Simulation summary

Formula & Symmetry & Theory & Result \\
\hline
Na6NiF8 & Fm-3m & DFT-HSE06 & computed direct gap E$_{g}$^dir 6.52 eV \\
spinel Cl$_{4}$Li$_{2}$Zn & - & DFT-HSE06 & computed direct gap E$_{g}$^dir 5.82 eV; computed band gap including spin-orbit coupling 5.79 eV \\
AsHLiY & P4/nmm, #129 & DFT-HSE06 & computed direct gap E$_{g}$^dir 1.22 eV; computed band gap including spin-orbit coupling 1.11 eV \\
AgRuF7 & P21/c & DFT-HSE06 & computed direct gap E$_{g}$^dir 2.68 eV \\